Simulation summary

Cs2LiEuI6 [Fm-3m] | r2SCAN+rVV10 | cell volume (40 atoms) 1710 Å³
HgIn2Te4 [I-42m] | HSE06+D3 | cell volume (Z = 2) 464.5 Å³
NiBe3 [I4/mmm] | DFT-PBEsol | cell volume (8 atoms) 66.32 Å³
cubic perovskite LiBaF3 | DFT-PBEsol | cell volume 62.56 Å³ | number of formula units Z 1
Li2IrSi3 [P63/mmc] | DFT-r2SCAN | cell volume (12 atoms) 169.2 Å³
Cs2Mo2O5(HAsO4)2·H2O [P-1] | DFT-r2SCAN | cell volume 720.5 Å³ | number of atoms in the cell 48
BiSbF6 [Amm2] | DFT-PBEsol | cell volume 219.2 Å³ | number of atoms in the cell 16
CsCl-type CsH [Pm-3m] | PET-MAD-S 1.6+D3(BJ) (machine-learned potential) | cell volume 54.36 Å³ | number of formula units Z 1
TiTaCN [C2/m] | PET-OMAD-S (machine-learned potential) | cell volume (Z = 4) 163.1 Å³
Mn2Fe3Al3 [Immm] | DFT-PBEsol | cell volume 177.7 Å³ | number of atoms in the cell 16
Ba3BiAsS8 [P3m1] | PBEsol+D3(BJ) | cell volume 338.1 Å³ | number of atoms in the cell 13
W2Mo [Cmme] | DFT (LDA) | cell volume (Z = 4) 184.6 Å³
ZrSc2N3 [Immm] | DFT-PBEsol | cell volume (12 atoms) 136.4 Å³
Th3Pd4 [R-3] | DFT-r2SCAN | cell volume (hexagonal axes, Z = 6) 955.5 Å³ | volume per atom 22.75 Å³
BiSbS3 [P21/m] | DFT-PBEsol | cell volume 243.3 Å³ | number of formula units Z 2
w-BN [P63mc] | DFT-HSE06 | cell volume 23.32 Å³ | number of atoms in the cell 4
Al8P7As [R3m] | DFT-PBEsol | cell volume (hexagonal axes) 995.8 Å³ | number of formula units Z 3
Ta4VN5 [P-6m2] | r2SCAN+SOC | cell volume 103.6 Å³ | number of formula units Z 1
In3Sn [Pm-3m] | r2SCAN+rVV10 | cell volume (4 atoms) 103.9 Å³ | volume per atom 25.97 Å³
ordered W0.5Mo0.5O3 [P21] | DFT-PBEsol | cell volume 220.2 Å³ | number of atoms in the cell 16 | volume per atom 13.76 Å³
In4GaAlP6 [Cm] | DFT (LDA) | cell volume 559.7 Å³ | number of atoms in the cell 24
CePd2Zn3 [P6/mmm] | DFT-PBEsol | cell volume (Z = 1) 102.2 Å³ | volume per atom 17.03 Å³
CsLaSi2Te2O12 [P-3] | DFT-PBEsol | cell volume (Z = 1) 256.7 Å³ | volume per atom 14.26 Å³
Sr7Ge2S6 [Fmm2] | DFT-r2SCAN | cell volume 3538 Å³ | number of atoms in the cell 120 | volume per atom 29.48 Å³
Sr2CaCu3O6 [P4/mmm] | DFT-r2SCAN | cell volume (Z = 1) 163.2 Å³ | volume per atom 13.60 Å³
Mg5Zn2O7 [C2/m] | DFT-r2SCAN | cell volume (28 atoms) 263.7 Å³
Pt4Cu [I4/m] | DFT-r2SCAN | cell volume 146.3 Å³ | number of formula units Z 2
CaB2C2 [I4/mcm] | DFT-r2SCAN | cell volume (Z = 4) 211.2 Å³
W3S8O [Cmmm] | HSE12s+SOC | cell volume 618.6 Å³ | number of formula units Z 2
Co2MnGe [Fm-3m] | BEEF-vdW | cell volume (16 atoms) 190.6 Å³
Cs2SBr3I3 [R3m] | SevenNet-l3i5+D3(BJ) (machine-learned potential) | cell volume (hexagonal axes) 1038 Å³ | number of formula units Z 3
Hf5C [R-3m] | DFT (LDA) | cell volume (hexagonal axes) 329.8 Å³ | number of atoms in the cell 18